First-principles data

r2SCAN meta-GGA gives CsBa₂Ni₂H₁₁ in No. 139 a mean Bader charge (Cs) of 0.80 e, a mean Bader charge (Ba) of 1.46 e, a mean Bader charge (Ni) of 0.38 e and a mean Bader charge (H) of -0.41 e.
r2SCAN+rVV10 gives Tl₃Pu₂ZrTe₆ in No. 12 a mean Bader charge (Tl) of 0.49 e, a mean Bader charge (Pu) of 1.50 e, a mean Bader charge (Zr) of 1.74 e and a mean Bader charge (Te) of -1.03 e.
r2SCAN meta-GGA predicts that Au₁₄ZnSn in No. 123 has a mean Bader charge (Au) of -0.12 e, a mean Bader charge (Zn) of 0.71 e and a mean Bader charge (Sn) of 0.91 e.
r2SCAN meta-GGA predicts that NiPS in No. 198 has a mean Bader charge (Ni) of 0.45 e, a mean Bader charge (P) of 0.22 e and a mean Bader charge (S) of -0.66 e.
r2SCAN meta-GGA gives Co2IrGa3 in P4/mmm a mean Bader charge (Co) of -0.30 e, a mean Bader charge (Ir) of -0.95 e and a mean Bader charge (Ga) of 0.52 e.
r2SCAN meta-GGA predicts that y-YDS has a mean Bader charge (Y) of 2.34 e, a mean Bader charge (Si) of 3.32 e and a mean Bader charge (O) of -1.62 e.
r2SCAN meta-GGA predicts that SrY₂Ni₄Ga₂ in No. 12 has a mean Bader charge (Sr) of 1.29 e, a mean Bader charge (Y) of 1.56 e, a mean Bader charge (Ni) of -0.87 e and a mean Bader charge (Ga) of -0.45 e.
r2SCAN meta-GGA gives V₂NiAl in No. 123 a mean Bader charge (V) of 0.46 e, a mean Bader charge (Ni) of -1.70 e and a mean Bader charge (Al) of 0.78 e.
r2SCAN meta-GGA gives Ir₂ZrGa in No. 139 a mean Bader charge (Ir) of -1.15 e, a mean Bader charge (Zr) of 1.79 e and a mean Bader charge (Ga) of 0.52 e.
r2SCAN meta-GGA gives In8Bi in I4/mmm a mean Bader charge (In) of 0.03 e and a mean Bader charge (Bi) of -0.27 e.
r2SCAN meta-GGA predicts that Mn₄CoZnN₂ in No. 187 has a mean Bader charge (Mn) of 0.92 e, a mean Bader charge (Co) of -0.37 e, a mean Bader charge (Zn) of -0.27 e and a mean Bader charge (N) of -1.51 e.
r2SCAN meta-GGA predicts that RhIr2O6 in P321 has a mean Bader charge (Rh) of 1.58 e, a mean Bader charge (Ir) of 1.89 e and a mean Bader charge (O) of -0.89 e.
r2SCAN meta-GGA predicts that LaMg₂AuIn in No. 107 has a mean Bader charge (La) of 1.52 e, a mean Bader charge (Mg) of 1.42 e, a mean Bader charge (Au) of -2.51 e and a mean Bader charge (In) of -1.84 e.
r2SCAN+U gives Mg₁₄NiCoO₁₆ in No. 123 a mean Bader charge (Mg) of 1.74 e, a mean Bader charge (Ni) of 1.25 e, a mean Bader charge (Co) of 1.32 e and a mean Bader charge (O) of -1.69 e.
r2SCAN meta-GGA predicts that SrReO₂N in No. 51 has a mean Bader charge (Sr) of 1.62 e, a mean Bader charge (Re) of 2.28 e, a mean Bader charge (O) of -1.30 e and a mean Bader charge (N) of -1.31 e.
r2SCAN meta-GGA gives VNi12In3 in P4/mmm a mean Bader charge (V) of 1.16 e, a mean Bader charge (Ni) of -0.23 e and a mean Bader charge (In) of 0.54 e.